crystal  space group  system  method  result
YNi₂PaO₆  P2₁/c  -  r²SCAN+U  average electron effective mass 13.00 m₀
TmMoO₄Cl  C2/m  -  r²SCAN  energy offset between the first and second valence bands 0.25 eV
Nb₃Br₈  R-3m  -  r²SCAN+rVV10  bulk modulus K 32 GPa
MgHf4InN2  P-6m2  -  r²SCAN  rigidity modulus 87.5 GPa; Young's modulus 216 GPa; Poisson ratio 0.23; crystal density 10.8 g/cm³; incompressibility K 135 GPa; A^U 0.14
Ac2AsO2  P-1  -  r²SCAN  calculated band gap 1.24 eV
Y3Ni5Si  Imma  -  r²SCAN  unscreened Drude plasma frequency ħω_p 2.79 eV; minimum unscreened ħω_p over polarizations 2.31 eV; ħω of the lowest plasmon 14.68 eV; plasmonic figure of merit −ε′/ε″ at 633 nm 0.21; solar absorptance of an opaque sample 42 %; luminous transmittance T_lum for a 10 nm thin film 29 %
Ba₂Y(BO₃)₂Cl  P2₁/m  -  r²SCAN  electron polaron coupling constant α 4.39; electron-polaron binding energy Eb 203 meV; e⁻ polaron eff. mass 3.2 m₀; Fröhlich α (holes) 7.97; mean energy of the longitudinal polar phonons 43 meV
K2PbSe2O8  R-3m  -2.4% biaxial strain in the (11-20) plane  r²SCAN  lowest zone-center optical phonon frequency (negative if imaginary) 12.36 cm^-1; mean clamped-ion dielectric constant 3.125; long-wavelength index of refraction (isotropic average) 1.768
Zn2Cd3S2Te3  Imm2  -  PET-MAD-S 1.6+D3(BJ) (machine-learned potential)  lowest zone-center optical phonon frequency (negative if imaginary) 35.52 cm^-1
BaScZn₂  P4/mmm  -  r²SCAN  main component Vzz of the EFG tensor at Ba -17.4 ×10²¹ V/m²; electric field gradient asymmetry η at the barium nucleus 0.00; magnitude of e²qQ/h at the Ba site 99.3 MHz; max. NQR freq. (Ba) 49.7 MHz; main component Vzz of the EFG tensor at Sc 3.56 ×10²¹ V/m²; electric field gradient asymmetry η at the scandium nucleus 0.00
kyanite (Al2SiO5)  P-1  electrons  HSE06 with spin–orbit coupling  thermopower at room temperature for a doping level of 1e+18 cm⁻³ -379 μV/K; thermopower at room temperature for a doping level of 1e+19 cm⁻³ -191 μV/K; thermopower at room temperature for a doping level of 1e+20 cm⁻³ -57 μV/K
La2GaAl3  Fmmm  -  r²SCAN  density of electronic states at εF 0.52 per eV per atom
Ca6Mg2N  Fm-3m  -  rev-vdW-DF2  D(E) averaged from about 0.4 eV below to about 0.4 eV above EF 0.836 states/eV per atom
YSc₂RhGa₃Ge₂  Amm2  -  r²SCAN  Y 4d PDOS at EF (states/eV/Y atom) 0.37; Sc 3d PDOS at EF (states/eV/Sc atom) 0.51; Rh 4d PDOS at EF (states/eV/Rh atom) 0.19; Ga 4s PDOS at EF (states/eV/Ga atom) 0.010; Ga 4p PDOS at EF (states/eV/Ga atom) 0.13; Ge 4s PDOS at EF (states/eV/Ge atom) 0.012
CrAl  Fd-3m  +3% biaxial strain in the (110) plane, other dimensions held  GGA-PBEsol  net magnetic moment μ 0.00 μ_B/atom
CoC₈O₄F₄·4H₂O  P-1  -  HSE  magnitude of the largest Co magnetic moment within atomic spheres 2.65 μ_B
Pb₅Zr₄TiO₁₅  Cm  -  r²SCAN  bulk-to-shear modulus ratio 2.35; longitudinal speed of sound 5.01 km/s; transverse sound velocity 2.61 km/s; average sound velocity 2.92 km/s; Debye temperature θD 358 K; glass limit of κ_lat 0.96 W/m-K
YSb2  Pnma  121Sb Mössbauer spectrum  r²SCAN+rVV10  average isomer shift relative to InSb -0.48 mm/s
Ca₂Mg  P4/mmm  -  r²SCAN  main component Vzz of the EFG tensor at Mg 0.06 ×10²¹ V/m²; electric field gradient asymmetry η at the magnesium nucleus 0.00; magnitude of e²qQ/h at the Mg site 0.276 MHz; max. NQR freq. (Mg) 0.083 MHz
PdNiGe₂  P2₁/m  at 3 GPa  BEEF-vdW  average volume per atom 15.1 Å^3/atom
Li₃Zn  Fm-3m  -  MACE-MPA-0 (machine-learned potential)  E_form -0.10 eV atom⁻¹
Ta₃Sn  P4/mmm  -  r²SCAN  imaginary dielectric function ε2 (interband only) at 3 eV 19; imaginary dielectric function ε2 (interband only) at 5 eV 11
Cu₂MgSiSe₄  I-42m  -  r²SCAN  highest polar LO phonon frequency 431 cm^-1
NaCu₂UBr₈  P-1  -  r²SCAN+U  energy offset ΔE to the next same-spin valence band 0.09 eV
Cr2CoIr  I4/mmm  -  r²SCAN  log-log slope of magnetic moment versus volume 2.10; incompressibility K 153 GPa
Ga₈TeSe₅S₂  P1  point defect P(S) (site 1 of 2), 1 in 4  HSE06+D3(BJ)  calculated widest gap in the density of states around EF 1.145 eV; calculated energy gap between occupied and unoccupied states 0.000 eV
InAl2PAs2  Imm2  at 2 GPa  r²SCAN  calculated band gap 1.84 eV
TiVPtS6  Cm  -3% biaxial strain in the (010) plane  BEEF-vdW  calculated band gap 0.00 eV
Ti₄TaPd₃  Pmmm  -  r²SCAN  44 component of the elastic stiffness tensor in Voigt notation 62.6 GPa; 55 component of the elastic stiffness tensor in Voigt notation 49.3 GPa; 66 component of the elastic stiffness tensor in Voigt notation 77.6 GPa
RbCaF₃(100) with a Ta₂Ni(211) overlayer  -  -  r²SCAN+rVV10  minimum interfacial distance 2.06 Å; interfacial dipole energy 2.92 eV
GaAs  -  S(As)–N(As) pair  HSE  binding energy for N(As)× + S(As)• -> (N(As)-S(As))• (energy released on pairing) 0.00 eV
Ni5Zn2B2  Cmce  -  r²SCAN  main component Vzz of the EFG tensor at Zn -4.54 ×10²¹ V/m²; electric field gradient asymmetry η at the zinc nucleus 0.59; magnitude of e²qQ/h at the Zn site 13.4 MHz; max. NQR freq. (Zn) 3.79 MHz; main component Vzz of the EFG tensor at B 0.08 ×10²¹ V/m²; electric field gradient asymmetry η at the boron nucleus 0.67